crystal; space group; case; method; remark; computed band gap [eV]
β-NaGaO2; -; -; HSE; -; 4.66
MnGe2Se4; C2/m; -; r²SCAN+rVV10; -; 0.63
SrSn2Se4 (strontium tin selenide); Fdd2; on the r2SCAN+rVV10 structure; G0W0 from HSE06; it relaxed far from the starting structure; 2.37
CsInSnBr6 (cesium indium tin bromide); P312; -; HSE; -; 2.93
NiSO4; Pnma; -; r²SCAN+U; -; 3.87
Rb9Pt2C4I5; C2/m; -; HSE; -; 1.67
La-Ag-Zn compound La4Ag3Zn; P4/mmm; at 2 GPa; optB88-vdW; -; 0.00
Zn3Al2Se6 (zinc aluminum selenide); R3; -; PBEsol0; -; 3.34
CuInGa4Se8 (copper indium gallium selenide); P-42m; -; LDA; -; 0.24
ordered AlP0.5As0.5; Pmn21; -; evGW0@r²SCAN; -; 2.52
Hf2Zr4Ga3O3; P1; -; HISS; -; 0.00
CaPtO3 (calcium platinum oxide); P6322; -; HSE; -; 3.86